DFT results

Task: estimate the r2SCAN+U result for Ba2Mn(OH)6 [P21/c].
Answer: modulus of rigidity (G) 20.4 GPa, Young's modulus E 53.0 GPa, Poisson's ratio 0.30, density 4.35 g/cm³, incompressibility K 44.0 GPa and A^U 1.0

Task: estimate the r2SCAN+rVV10 result for ZrSe2IBr [P-1].
Answer: mean Zr Bader volume 13.4 Å^3, mean Se Bader volume 29.8 Å^3, mean I Bader volume 43.2 Å^3 and mean Br Bader volume 33.2 Å^3

Task: estimate the r2SCAN+rVV10 result for Zn3In2Te6 [R3, No. 146].
Answer: rms displacement of Zn along c at 298 K 0.138 Å, Zn RMS displacement ⊥ c at 298 K 0.131 Å, rms displacement of In along c at 298 K 0.125 Å, In RMS displacement ⊥ c at 298 K 0.126 Å, rms displacement of Te along c at 298 K 0.119 Å and Te RMS displacement ⊥ c at 298 K 0.116 Å

Task: estimate the r2SCAN result for ScNiAl [P-62m, No. 189].
Answer: modulus of rigidity (G) 31.8 GPa, Young's modulus E 87.4 GPa, Poisson's ratio 0.38, density 4.60 g/cm³, incompressibility K 116 GPa and A^U 7.5

Q: What does LDA (VWN) give for a (001) film of TiPSe (around 12 Å in thickness, indices relative to the ordered structure's axes, outermost Se exchanged for Te)?
A: The electronic density of states near the Fermi level (within about 0.2 eV) is 0.360 states/eV per atom.

Q: What does r2SCAN+D4+SOC give for silver(III) oxide [Fdd2, No. 43] (+3% strain applied along the [001] axis)?
A: The strain energy is 1.301 meV atom⁻¹ and the uniaxial tensile stress (negative in compression) is 1.136 GPa.

Task: estimate the TPSS result for NaAu3HfTe4 [P-43m, No. 215] (under biaxial strain of +2.4% in the (001) plane).
Answer: calculated minimum direct band gap 0.888 eV

Q: What does r2SCAN+rVV10 give for La3Sb2Se [Fddd, No. 70]?
A: The shortest La–Se distance is 3.15 Å and the shortest La–Sb distance is 3.19 Å.

Task: estimate the r2SCAN result for La4MgZn2 [R-3m, No. 166].
Answer: color coordinate L* 82, CIELAB a* -1, b* -1 and CIE 1976 a,b chroma 1

Task: estimate the r2SCAN result for Y2AlSi [Pmc21].
Answer: electronic DOS at the Fermi energy 0.39 per eV per atom

Task: estimate the PET-MAD-S 1.6 (machine-learned potential) result for Fr3IrF6 [Fm-3m, No. 225] (remark: without LO-TO splitting).
Answer: top zone-centre optical mode 517 1/cm

Q: What does r2SCAN with HSE06 band edges give for Cr on Sc's site in zircon-type ScVO4 [I41/amd] (in the growth that favours it most)?
A: The midgap formation energy is 1.19 eV.

Q: What does r2SCAN give for Mg4PtZn2 [R-3m]?
A: The color coordinate L* is 89, the CIELAB a* is -1, the b* is 2 and the CIE 1976 a,b chroma is 2.

Task: estimate the HSE06 result for TaVCo2Sb2 [P-4m2].
Answer: largest on-site spin moment 2.403 Bohr magnetons

Task: estimate the r2SCAN result for Y2In3Si2 [C2/m].
Answer: 46 component of the elastic stiffness tensor in Voigt notation -0.9 GPa

Task: estimate the r2SCAN with HSE06 band edges result for Ni on Mg's site in Mg2C [Fm-3m] (remark: further charges may be stable).
Answer: transition level ε(+3/+2) measured from the VBM 0.09 eV, transition level ε(+3/+2) measured down from the CBM 1.31 eV, transition level ε(+2/0) measured from the VBM 0.50 eV, transition level ε(+2/0) measured down from the CBM 0.90 eV, transition level ε(0/-1) measured from the VBM 0.69 eV and transition level ε(0/-1) measured down from the CBM 0.71 eV

Task: estimate the r2SCAN+rVV10 result for BaIn2ZrCl8 [P2/m, No. 10].
Answer: E_f -1.94 eV/atom

Task: estimate the HSE06+SOC result for RbSc5Te8 [C2/m, No. 12].
Answer: Seebeck coefficient S of the undoped material in its most conductive direction at 600 K 105 μV K⁻¹, Seebeck coefficient S of the undoped material in its most conductive direction at 900 K 40 μV K⁻¹, Seebeck coefficient α without doping (second most conductive axis, T = 600 K) 311 μV K⁻¹, Seebeck coefficient α without doping (second most conductive axis, T = 900 K) 249 μV K⁻¹, 600 K undoped thermopower along the axis of third-highest σ 147 μV K⁻¹ and 900 K undoped thermopower along the axis of third-highest σ 181 μV K⁻¹

Q: What does r2SCAN+U give for Li3MnO4 [Pmn21]?
A: The phonon contribution to the Helmholtz free energy (T = 50 K) is 78 meV atom⁻¹, the phonon contribution to the Helmholtz free energy (T = 100 K) is 77 meV atom⁻¹, the phonon contribution to the Helmholtz free energy (T = 200 K) is 71 meV atom⁻¹, the phonon contribution to the Helmholtz free energy (T = 298 K) is 58 meV atom⁻¹, the phonon contribution to the Helmholtz free energy (T = 600 K) is -15 meV atom⁻¹ and the phonon contribution to the Helmholtz free energy (T = 1000 K) is -165 meV atom⁻¹.

Task: estimate the r2SCAN with HSE06 band edges result for Te_{S} in YCuTeS [P21/c, No. 14] (under the most favorable growth conditions for the defect).
Answer: formation energy at the VBM for charge state 0 0.57 eV

Q: What does PBEsol give for Y2CN2O2 [P-3m1, No. 164]?
A: The calculated VBM–CBM gap is 3.90 eV.

Q: What does r2SCAN give for La2ZnAl3 [P63/mmc, No. 194]?
A: The unscreened free-carrier plasma energy ħω_p is 3.49 eV, the minimum Drude plasma frequency over polarization directions is 3.02 eV, the lowest-energy plasmon is 12.76 eV, the localized surface plasmon resonance quality factor −ε_1/ε_2 at 633 nm is 0.03, the solar absorptivity of the opaque material is 36 % and the T_lum (film thickness 10 nm) is 14 %.

Q: What does BLYP give for alpha-titanium aluminum carbide 312 (remark: the same as without the splitting, since it is a metal in BLYP)?
A: The highest phonon frequency as q → 0 including the nonanalytic term is 628 1/cm.

Task: estimate the r2SCAN result for potassium tetraperoxovanadate [I-42m, No. 121].
Answer: bulk modulus B 40 GPa

Task: estimate the r2SCAN result for La3Pd2PtIn3 [P-62m, No. 189].
Answer: ρ × λ (worst axis) 25.7 ×10⁻¹⁶ Ω m²

Q: What does r2SCAN+D3(BJ) give for S_{O} (site 1 of 4) in Hf3SnO8 [P2, No. 3] (1 out of 16) (remark: doubtful: it includes the strain energy of another functional's geometry)?
A: The substitution energy is 4.90 eV.

Task: estimate the r2SCAN result for Zr5MoN6 [C2/m, No. 12].
Answer: 46 component of the elastic stiffness tensor in Voigt notation 54.1 GPa

Task: estimate the r2SCAN with HSE06 band edges result for N_{i} in aluminum nitride [P42/mnm, No. 136] (under the most favorable growth conditions for the defect).
Answer: formation energy at the VBM for charge state -3 17.01 eV

Q: What does r2SCAN give for Fe5Ga2Al [I4/mmm, No. 139]?
A: The orbital-resolved DOS at E_F for Fe 3d (eV⁻¹ per Fe atom) is 0.68, the orbital-resolved DOS at E_F for Ga 4s (eV⁻¹ per Ga atom) is 0.035, the orbital-resolved DOS at E_F for Ga 4p (eV⁻¹ per Ga atom) is 0.19 and the orbital-resolved DOS at E_F for Al 3p (eV⁻¹ per Al atom) is 0.23.

Task: estimate the r2SCAN+U shifted to the HSE06 gap result for MgNiPdF6 [P42nm, No. 102].
Answer: n_o(589 nm) 1.56 and refractive index n_c at 589 nm 1.60

Task: estimate the HSE06 result for Hf2TiO6 [P42/mnm, No. 136].
Answer: calculated direct band gap 4.36 eV

Task: estimate the HSE06+SOC result for holes in barium molybdate [P21/m, No. 11].
Answer: thermopower S with 1e+18 carriers/cm³ at 600 K 807 μV K⁻¹, thermopower S with 1e+19 carriers/cm³ at 600 K 609 μV K⁻¹, thermopower S with 1e+20 carriers/cm³ at 600 K 410 μV K⁻¹ and thermopower S with 1e+21 carriers/cm³ at 600 K 213 μV K⁻¹